CuAl in Cm
functional: r²SCAN
ε2 at 3 eV excluding the intraband (Drude) term: 17
ε2 at 5 eV excluding the intraband (Drude) term: 6.6

MnAuAl2 in P4/mmm
functional: r²SCAN
ε2 at 3 eV excluding the intraband (Drude) term: 11
ε2 at 5 eV excluding the intraband (Drude) term: 9.6

LaPtCu2Ga2 in Cmmm
functional: r²SCAN
ε2 at 0.5 eV excluding the intraband (Drude) term: 76
ε2 at 0.75 eV excluding the intraband (Drude) term: 44
ε2 at 1 eV excluding the intraband (Drude) term: 24
ε2 at 1.25 eV excluding the intraband (Drude) term: 17
ε2 at 1.5 eV excluding the intraband (Drude) term: 16
ε2 at 2 eV excluding the intraband (Drude) term: 14

ScPS in P4/nmm
functional: r²SCAN
ε2 at 0.5 eV excluding the intraband (Drude) term: 3.0
ε2 at 0.75 eV excluding the intraband (Drude) term: 4.5
ε2 at 1 eV excluding the intraband (Drude) term: 2.4
ε2 at 1.25 eV excluding the intraband (Drude) term: 2.6
ε2 at 1.5 eV excluding the intraband (Drude) term: 2.5
ε2 at 2 eV excluding the intraband (Drude) term: 16

SrMgIn in C2/m
functional: r²SCAN
ε2 at 3 eV excluding the intraband (Drude) term: 8.8
ε2 at 5 eV excluding the intraband (Drude) term: 3.2

TiNiAl2 in P4/mmm
functional: r²SCAN
ε2 at 0.5 eV excluding the intraband (Drude) term: 46
ε2 at 0.75 eV excluding the intraband (Drude) term: 64
ε2 at 1 eV excluding the intraband (Drude) term: 39
ε2 at 1.25 eV excluding the intraband (Drude) term: 29
ε2 at 1.5 eV excluding the intraband (Drude) term: 21
ε2 at 2 eV excluding the intraband (Drude) term: 17

Pd2AuGa4 in C2/m
functional: r²SCAN
ε2 at 3 eV excluding the intraband (Drude) term: 12
ε2 at 5 eV excluding the intraband (Drude) term: 6.1

NiIr2Se4 in Fd-3m
functional: r²SCAN
ε2 at 0.5 eV excluding the intraband (Drude) term: 78
ε2 at 0.75 eV excluding the intraband (Drude) term: 22
ε2 at 1 eV excluding the intraband (Drude) term: 7.1
ε2 at 1.25 eV excluding the intraband (Drude) term: 6.0
ε2 at 1.5 eV excluding the intraband (Drude) term: 9.0
ε2 at 2 eV excluding the intraband (Drude) term: 12

Ni2ZnGa4 in R-3m
functional: r²SCAN
ε2 at 3 eV excluding the intraband (Drude) term: 18
ε2 at 5 eV excluding the intraband (Drude) term: 5.7

LiCeCu2P2 in P-3m1
functional: r²SCAN
ε2 at 0.5 eV excluding the intraband (Drude) term: 4.7
ε2 at 0.75 eV excluding the intraband (Drude) term: 3.6
ε2 at 1 eV excluding the intraband (Drude) term: 7.5
ε2 at 1.25 eV excluding the intraband (Drude) term: 13
ε2 at 1.5 eV excluding the intraband (Drude) term: 17
ε2 at 2 eV excluding the intraband (Drude) term: 18

Sr4Ir2Zn3 in C2/m
functional: r²SCAN
ε2 at 3 eV excluding the intraband (Drude) term: 7.8
ε2 at 5 eV excluding the intraband (Drude) term: 3.8

CaSc3Ni8 in R3m
functional: r²SCAN
ε2 at 3 eV excluding the intraband (Drude) term: 12
ε2 at 5 eV excluding the intraband (Drude) term: 7.6

LaMg2GeSi in I4mm
functional: r²SCAN
ε2 at 0.5 eV excluding the intraband (Drude) term: 26
ε2 at 0.75 eV excluding the intraband (Drude) term: 28
ε2 at 1 eV excluding the intraband (Drude) term: 16
ε2 at 1.25 eV excluding the intraband (Drude) term: 11
ε2 at 1.5 eV excluding the intraband (Drude) term: 12
ε2 at 2 eV excluding the intraband (Drude) term: 18

YV6Sn2Ge4 in P6/mmm
functional: r²SCAN
ε2 at 0.5 eV excluding the intraband (Drude) term: 78
ε2 at 0.75 eV excluding the intraband (Drude) term: 43
ε2 at 1 eV excluding the intraband (Drude) term: 33
ε2 at 1.25 eV excluding the intraband (Drude) term: 31
ε2 at 1.5 eV excluding the intraband (Drude) term: 25
ε2 at 2 eV excluding the intraband (Drude) term: 19

CrRhPd2 in P4/mmm
functional: r²SCAN
ε2 at 0.5 eV excluding the intraband (Drude) term: 143
ε2 at 0.75 eV excluding the intraband (Drude) term: 75
ε2 at 1 eV excluding the intraband (Drude) term: 49
ε2 at 1.25 eV excluding the intraband (Drude) term: 33
ε2 at 1.5 eV excluding the intraband (Drude) term: 27
ε2 at 2 eV excluding the intraband (Drude) term: 16

Ca2MgCu3Sn4 in P-4m2
functional: r²SCAN
ε2 at 0.5 eV excluding the intraband (Drude) term: 44
ε2 at 0.75 eV excluding the intraband (Drude) term: 25
ε2 at 1 eV excluding the intraband (Drude) term: 17
ε2 at 1.25 eV excluding the intraband (Drude) term: 15
ε2 at 1.5 eV excluding the intraband (Drude) term: 21
ε2 at 2 eV excluding the intraband (Drude) term: 14

IrB in P4/nmm
functional: r²SCAN
ε2 at 3 eV excluding the intraband (Drude) term: 8.9
ε2 at 5 eV excluding the intraband (Drude) term: 13

Ba4Zn3Bi8 in P-4m2
functional: r²SCAN+rVV10
ε2 at 3 eV excluding the intraband (Drude) term: 12
ε2 at 5 eV excluding the intraband (Drude) term: 7.2

Pd2BiSb in Pbcm
functional: r²SCAN
ε2 at 3 eV excluding the intraband (Drude) term: 8.8
ε2 at 5 eV excluding the intraband (Drude) term: 5.7

Sc2Ni2Sn in Cmmm
functional: r²SCAN
ε2 at 0.5 eV excluding the intraband (Drude) term: 41
ε2 at 0.75 eV excluding the intraband (Drude) term: 33
ε2 at 1 eV excluding the intraband (Drude) term: 25
ε2 at 1.25 eV excluding the intraband (Drude) term: 27
ε2 at 1.5 eV excluding the intraband (Drude) term: 19
ε2 at 2 eV excluding the intraband (Drude) term: 14

HfPd5Al in P4/mmm
functional: r²SCAN
ε2 at 0.5 eV excluding the intraband (Drude) term: 2.7
ε2 at 0.75 eV excluding the intraband (Drude) term: 7.4
ε2 at 1 eV excluding the intraband (Drude) term: 8.6
ε2 at 1.25 eV excluding the intraband (Drude) term: 8.4
ε2 at 1.5 eV excluding the intraband (Drude) term: 14
ε2 at 2 eV excluding the intraband (Drude) term: 30

AsP2 in C2/m
functional: r²SCAN+rVV10
ε2 at 3 eV excluding the intraband (Drude) term: 11
ε2 at 5 eV excluding the intraband (Drude) term: 13

La4SbP3 in Pmmm
functional: r²SCAN+rVV10
ε2 at 0.5 eV excluding the intraband (Drude) term: 10
ε2 at 0.75 eV excluding the intraband (Drude) term: 12
ε2 at 1 eV excluding the intraband (Drude) term: 9.7
ε2 at 1.25 eV excluding the intraband (Drude) term: 8.9
ε2 at 1.5 eV excluding the intraband (Drude) term: 8.9
ε2 at 2 eV excluding the intraband (Drude) term: 8.0

Zr3VFe4 in P4/mmm
functional: r²SCAN
ε2 at 0.5 eV excluding the intraband (Drude) term: 53
ε2 at 0.75 eV excluding the intraband (Drude) term: 32
ε2 at 1 eV excluding the intraband (Drude) term: 25
ε2 at 1.25 eV excluding the intraband (Drude) term: 26
ε2 at 1.5 eV excluding the intraband (Drude) term: 24
ε2 at 2 eV excluding the intraband (Drude) term: 20